compound	symmetry	theory	remark	intrinsic S at T = 600 K (DOS scattering model) [uV/K]	intrinsic S at T = 900 K (DOS scattering model) [uV/K]
TlPt₂Se₃	P3̄m1, no. 164	r²SCAN + SOC	The undoped crystal's own electrons and holes change the coefficient by 10 μV/K or more up to 10¹⁸ per cm³ at 600 K and up to 10¹⁹ at 900 K, and the second set's often at heavier doping and lower temperature too. Those values hang on the gap, and on giving electrons and holes the same relaxation time. r2SCAN usually makes a gap too narrow. HSE06 gives these bands a gap of 0.92 eV	264	150